First-principles data

r2SCAN+rVV10 predicts that tetragonal KAgSe [#129] has a unit cell volume (6 atoms) of 152.3 Å³.

rev-vdW-DF2 gives monoclinic In4Sb2Se9 [#8] a unit cell volume of 786.4 Å³ and a number of atoms in the cell of 30.